Simulation summary

Formula	Space group	Functional	Energy width ΔE of the hyperbolic window [eV]	avg. Im ε_inter for λ from 800 to 2500 nm
NiPd	Pmma	r2SCAN	0.00	46
Mg-Ni-Zn compound MgNiZn	#107	r2SCAN	0.00	24
Nb3Ti3GeSi2	#189	r2SCAN	0.00	38
RhPdBi2	P-3m1	r2SCAN	0.00	42
BaCu3Zn2	Cmcm	r2SCAN	0.00	49
La-Mg-Zn compound LaMgZn17	#160	r2SCAN	0.00	78
PtSiBi	R-3m	r2SCAN+rVV10	0.00	27
Y-Sn compound YSn4	#74	r2SCAN	0.00	82
Sr-Ag-Zn compound Sr2Ag3Zn5	#115	r2SCAN	0.00	47
Mg-Pt-In compound Mg4Pt5In	#123	r2SCAN	0.00	25
SrHfAs2 (strontium hafnium arsenide)	#160	r2SCAN+rVV10	0.12	11
La-Ru-In compound La2RuIn8	#123	r2SCAN	0.00	43
Rh-Zn-Sn compound Rh2ZnSn4	#166	r2SCAN	0.00	38
La2Ir3Si (lanthanum iridium silicide)	#166	r2SCAN	0.00	39
Ti6IrSe2	P-62m	r2SCAN	0.00	47
YPd2Sb2 (yttrium palladium antimonide)	#129	r2SCAN	0.00	31
Mg6Pd5Zn	Immm	r2SCAN	0.00	31
Ni-Ru-Al compound Ni9RuAl2	#123	r2SCAN	0.00	50
LaGaSb2	P6/mmm	r2SCAN+rVV10	0.00	38
Mg-Rh-Ag compound Mg4Rh3Ag	#139	r2SCAN	0.00	30
Ac-Rh-Al compound AcRh2Al5	#71	r2SCAN	0.00	35
Zr-Ir-Zn compound Zr2IrZn	#11	r2SCAN	0.00	40
Ru2Ca2As2N	#12	r2SCAN	0.00	22
CaNi4Ge2 (calcium nickel germanide)	#136	r2SCAN	0.00	40